Computed values

compound	space group	theory	formation energy [eV per atom]
KPt2Se3	R-3m	DFT-PBEsol	-0.6